Calculated properties

r2SCAN predicts that LaF₃ [P3̄m1] has a cell volume (4 atoms) of 71.40 Å³ and a volume per atom of 17.85 Å³. r2SCAN+D3(BJ)-ATM predicts that ordered Si₁.₅Ge₁.₅N₄ [R3̄m] has a cell volume (hexagonal axes) of 377.4 Å³ and a number of atoms in the cell of 42. r2SCAN gives Al₃Rh₄Mg [I4/mmm] a cell volume of 430.6 Å³, a number of atoms in the cell of 32 and a volume per atom of 13.46 Å³. r2SCAN gives AuMgF₃ [Pm3̄m] a cell volume (5 atoms) of 60.45 Å³ and a volume per atom of 12.09 Å³.